Computed values

According to r²SCAN, LuAl(BO3)2 [R-3] has a magnetic moment of 0.00 μB per formula unit.
At the PBE+U level, CsMnI3 [P63/mmc] shows a magnetic moment of 0.00 μB per formula unit.
At the PBEsol level, Mg2CoPN4 [I-42m, no. 121] shows a magnetic moment of 0.00 μB per formula unit.
According to HSE06, BeMn2Se2Te [P3m1, no. 156] (remark: not the ground state) has a magnetic moment of 10.00 μB per formula unit.
At the r²SCAN+rVV10 level, Mg2SnSe4 [I-4, no. 82] shows a magnetic moment of 0.00 μB per formula unit.
According to r²SCAN+rVV10, Cs4BiMgCl3 [P4/nmm, no. 129] has a magnetic moment of 0.00 μB per formula unit.
At the r²SCAN level, OsPtP4 [P21/c, no. 14] shows a magnetic moment of 0.00 μB per formula unit.
At the r²SCAN level, GdRe3B2 [P6/mmm] shows a magnetic moment of 6.81 μB per formula unit.
According to MN15-L, CrFe5Al4 [P4/mmm] (remark: doubtful; other calculations of this phase find no net moment) has a magnetic moment of 7.67 μB per formula unit.
According to r²SCAN, CaMgSn2O6 [R3, no. 146] has a magnetic moment of 0.00 μB per formula unit.
According to vdW-DF-cx, LiSbS2 [C2/c, no. 15] has a magnetic moment of 0.00 μB per formula unit.
At the HSE06 level, Sr2MnZnO2S2 [Cm, no. 8] shows a magnetic moment of 0.00 μB per formula unit.